Calculated properties

crystal & space group & theory & Drude plasma energy ħΩ_p [eV] & r.m.s. Fermi speed [×10⁵ m/s] & ρ$_{0λ}$ product [×10⁻¹⁶ Ω m²] & minimum plasma frequency [eV] & highest plasma frequency ω$_p$ in any direction [eV] & resistivity–mean free path product along the best axis [×10⁻¹⁶ Ω m²] \\
\hline
Y$_4$Mg & I4/mmm & r2SCAN meta-GGA & 2.70 & 3.22 & 22.6 & 1.34 & 3.17 & 16.7 \\
Ba$_2$Mg$_7$ & R$\bar{3}$m & r2SCAN meta-GGA & 2.98 & 3.88 & 23.7 & 2.56 & 3.17 & 22.0 \\
Ti4MoMn5 & P4/mmm & r2SCAN meta-GGA & 3.96 & 3.68 & 12.7 & 2.17 & 4.60 & 9.28 \\
Hf$_4$PdC$_3$ & R$\bar{3}$m & r2SCAN meta-GGA & 3.17 & 3.75 & 20.4 & 2.65 & 3.40 & 17.1 \\